DFT results

* β-SiB₃, n-type carriers: HSE06 + SOC largest ratio of power factor to scattering time at 300 K 8.2 ×10¹⁰ W/(m K² s), largest ratio of power factor to scattering time at 600 K 20 ×10¹⁰ W/(m K² s), largest ratio of power factor to scattering time at 900 K 31 ×10¹⁰ W/(m K² s)
* BaAgAuSiTe₄ [C2], n-type carriers: HSE06 + SOC largest ratio of power factor to scattering time at 300 K 3.8 ×10¹⁰ W/(m K² s), largest ratio of power factor to scattering time at 600 K 8.8 ×10¹⁰ W/(m K² s), largest ratio of power factor to scattering time at 900 K 15 ×10¹⁰ W/(m K² s)